Computed values

According to r2SCAN meta-GGA, tetragonal K3Cd4As4 in I4/mmm has a square root of the Fermi-surface average of v_F² of 3.22 10⁵ m/s and a middle plasma frequency divided by the lowest of 3.4. According to r2SCAN meta-GGA, orthorhombic La2C2I in Pnma has a square root of the Fermi-surface average of v_F² of 4.30 10⁵ m/s and a middle plasma frequency divided by the lowest of 3.0.